formula & space group & theory & long-wavelength refractive index & ion-clamped dielectric constant & refractive index n (λ = 589 nm) & optical anisotropy Δn in the long-wavelength limit & birefringence at 589 nm & direct absorption edge (α = 1 μm⁻¹) [eV] \\
\hline
RaThN$_2$ & P6$_3$/mmc, no. 194 & r2SCAN shifted to the HSE06 gap & 2.73 & 7.43 & 3.07 & 0.027 & 0.263 & 1.56 \\
Rb3CeU2Se6 & C2/m & r2SCAN+rVV10 shifted to the HSE06 gap & 2.62 & 6.85 & 2.01 & 0.594 & 0.351 & 1.04 \\